First-principles data

According to r2SCAN meta-GGA, MoSi2-type Zr$_{2}$Pd has a ħω_p of 4.6 eV, a v$_{F}$,rms of 0.52 ×10⁶ m/s, a D(E$_{F}$) including both spins of 0.60 per eV per atom, a total e–ph coupling constant of 0.42, a transport e-ph coupling strength (λ$_{tr}$) of 0.39 and a phonon energy at which the cumulative transport electron-phonon coupling reaches half its total of 10 meV.

At the r2SCAN meta-GGA level, tetragonal CaPdZnSi$_{2}$ (I$\bar{4}$m2, tetragonal) shows a ħω_p of 5.2 eV, a v$_{F}$,rms of 0.83 ×10⁶ m/s, an electron–phonon coupling-weighted log-average phonon energy ħω_log of 19 meV, a ħω̄_2 of 26 meV, an EPC constant λ × second moment of the phonon energy ⟨ω²⟩ of 180 meV² and a median phonon energy weighted by α²F(ω)/ω of 17 meV.

At the PBEsol+SOC level, orthorhombic Sr$_{2}$PdPt$_{2}$ (Immm, orthorhombic) shows a ħω_p of 3.1 eV, a v$_{F}$,rms of 0.48 ×10⁶ m/s, a D(E$_{F}$) including both spins of 0.38 per eV per atom, a total e–ph coupling constant of 0.21, a transport e-ph coupling strength (λ$_{tr}$) of 0.19 and a phonon energy at which the cumulative transport electron-phonon coupling reaches half its total of 11 meV.

According to r2SCAN meta-GGA, cubic HoIr$_{2}$ (Fd$\bar{3}$m, cubic) has a ħω_p of 2.5 eV, a v$_{F}$,rms of 0.29 ×10⁶ m/s, a D(E$_{F}$) including both spins of 0.52 per eV per atom, a total e–ph coupling constant of 0.36, a transport e-ph coupling strength (λ$_{tr}$) of 0.43 and a phonon energy at which the cumulative transport electron-phonon coupling reaches half its total of 11 meV.

According to r2SCAN meta-GGA, epsilon-Ag$_{3}$Sn has a ħω_p of 6.6 eV, a v$_{F}$,rms of 1.11 ×10⁶ m/s, a D(E$_{F}$) including both spins of 0.26 per eV per atom, a total e–ph coupling constant of 0.35, a transport e-ph coupling strength (λ$_{tr}$) of 0.35 and a phonon energy at which the cumulative transport electron-phonon coupling reaches half its total of 9.0 meV.

According to r2SCAN meta-GGA, rhombohedral Sc$_{2}$VCo$_{3}$ (R$\bar{3}$m, rhombohedral) has a ħω_p,a of 4.1 eV and a ħω_p,c of 4.8 eV.

At the r2SCAN meta-GGA level, rhombohedral Sc$_{2}$GaN (R$\bar{3}$m, rhombohedral) shows a ħω_p,a of 5.0 eV and a ħω_p,c of 3.6 eV.

According to r2SCAN meta-GGA, orthorhombic BaNiGe (Pnma, orthorhombic) has a ħω_p of 1.9 eV, a v$_{F}$,rms of 0.21 ×10⁶ m/s, an electron–phonon coupling-weighted log-average phonon energy ħω_log of 11 meV, a ħω̄_2 of 14 meV, an EPC constant λ × second moment of the phonon energy ⟨ω²⟩ of 100 meV² and a median phonon energy weighted by α²F(ω)/ω of 11 meV.

According to PBEsol+SOC, tetragonal BaIrGe$_{3}$ (I4mm, tetragonal) has a ħω_p of 3.8 eV, a v$_{F}$,rms of 0.57 ×10⁶ m/s, a D(E$_{F}$) including both spins of 0.34 per eV per atom, a total e–ph coupling constant of 0.36, a transport e-ph coupling strength (λ$_{tr}$) of 0.34 and a phonon energy at which the cumulative transport electron-phonon coupling reaches half its total of 14 meV.

At the r2SCAN meta-GGA level, cubic Sc$_{3}$InO (Pm$\bar{3}$m, cubic) shows a ħω_p of 3.4 eV, a v$_{F}$,rms of 0.35 ×10⁶ m/s, a D(E$_{F}$) including both spins of 0.66 per eV per atom, a total e–ph coupling constant of 0.35, a transport e-ph coupling strength (λ$_{tr}$) of 0.37 and a phonon energy at which the cumulative transport electron-phonon coupling reaches half its total of 27 meV.

At the PBEsol+SOC level, orthorhombic TiW$_{3}$ (Immm, orthorhombic) shows a ħω_p of 5.5 eV, a v$_{F}$,rms of 0.48 ×10⁶ m/s, an electron–phonon coupling-weighted log-average phonon energy ħω_log of 21 meV, a ħω̄_2 of 24 meV, an EPC constant λ × second moment of the phonon energy ⟨ω²⟩ of 200 meV² and a median phonon energy weighted by α²F(ω)/ω of 21 meV.

At the r2SCAN meta-GGA level, hexagonal SrCaGa$_{2}$Si$_{2}$ (P6$_{3}$/mmc, hexagonal) shows a ħω_p of 3.1 eV, a v$_{F}$,rms of 0.45 ×10⁶ m/s, a D(E$_{F}$) including both spins of 0.43 per eV per atom, a total e–ph coupling constant of 1.08, a transport e-ph coupling strength (λ$_{tr}$) of 1.01 and a phonon energy at which the cumulative transport electron-phonon coupling reaches half its total of 9.0 meV.

At the r2SCAN meta-GGA level, tetragonal TmCuAs$_{2}$ (P4/nmm, tetragonal) shows a ħω_p,a of 6.6 eV and a ħω_p,c of 1.3 eV.

At the PBEsol+SOC level, Np (Pnma) shows a ħω_p,a of 2.0 eV, a b-axis plasma energy of 2.0 eV and a ħω_p,c of 2.1 eV.

According to r2SCAN meta-GGA, tetragonal Sc$_{3}$Ge$_{2}$ (P4/mbm, tetragonal) has a ħω_p of 3.1 eV, a v$_{F}$,rms of 0.29 ×10⁶ m/s, an electron–phonon coupling-weighted log-average phonon energy ħω_log of 19 meV, a ħω̄_2 of 21 meV, an EPC constant λ × second moment of the phonon energy ⟨ω²⟩ of 220 meV² and a median phonon energy weighted by α²F(ω)/ω of 20 meV.

At the r2SCAN meta-GGA level, hexagonal YGa$_{2}$ (P6/mmm, hexagonal) shows a ħω_p of 4.8 eV, a v$_{F}$,rms of 0.71 ×10⁶ m/s, an electron–phonon coupling-weighted log-average phonon energy ħω_log of 10 meV, a ħω̄_2 of 13 meV, an EPC constant λ × second moment of the phonon energy ⟨ω²⟩ of 100 meV² and a median phonon energy weighted by α²F(ω)/ω of 9.4 meV.